DFT results

Formula  Space group  Method  Result
SrAu$_{2}$F$_{8}$  No. 97  r2SCAN shifted to the HSE06 gap  onset of direct absorption at 1 per μm 4.93 eV; computed onset above band gap 0.55 eV; onset of direct absorption at 10 per μm 6.69 eV; direct absorption at 589 nm 0.00 per μm; efficiency of an ideal solar cell 0.5 μm thick by direct absorption 0.0 %
K11Mn4O16  I-42m  r2SCAN+U  computed band gap 0.00 eV
ZrTa4Nb5  P4/mmm  DFT (r2SCAN)  shear modulus 42.6 GPa; Young's modulus 118 GPa; Poisson ratio 0.38; density 11.5 g/cm³; hydrostatic bulk modulus 168 GPa; universal anisotropy index 0.17
Ba$_{3}$Fe$_{4}$O$_{9}$  No. 204  r2SCAN+U  shear modulus 32 GPa; Young's modulus 87 GPa